Calculated properties

DFT-r2SCAN predicts that MoCr3C2N2 [Fmm2] (remark: the magnetic order is undecided) has a net magnetic moment μ of 0.00 μB/atom.